{"compound": "HgZnSe2", "space_group": "Pmn21", "method": "r²SCAN+rVV10", "E above hull [meV atom⁻¹]": 33, "energy of cohesion [eV per atom]": 2.46, "ρ_calc [g/cm^3]": 6.91, "SOC-corrected formation energy [eV per atom]": -0.514}
{"compound": "AgBSe2", "space_group": "Cc", "method": "r²SCAN", "E above hull [meV atom⁻¹]": 73, "energy of cohesion [eV per atom]": 3.64, "ρ_calc [g/cm^3]": 4.93}
{"compound": "Na2CdSnBr6", "space_group": "R3, No. 146", "method": "r²SCAN+rVV10", "E above hull [meV atom⁻¹]": 39, "energy of cohesion [eV per atom]": 2.84, "ρ_calc [g/cm^3]": 4.19, "SOC-corrected formation energy [eV per atom]": -1.239}
{"compound": "BaGa2Te4", "space_group": "P4/nbm, No. 125", "method": "r²SCAN+rVV10", "E above hull [meV atom⁻¹]": 0.0, "energy of cohesion [eV per atom]": 3.55, "ρ_calc [g/cm^3]": 5.38, "SOC-corrected formation energy [eV per atom]": -0.925}